First-principles data

Al2Pd8Mn (Immm) was studied in r2SCAN with spin–orbit coupling, where its magnetic anisotropy energy equals 0.17 meV per magnetic atom, its magnetic anisotropy field equals 1.3 T, its magnetic hardness parameter equals 1.39, its bound on the energy product equals 22 kJ/m³ and its spin magnetisation equals 0.33 T.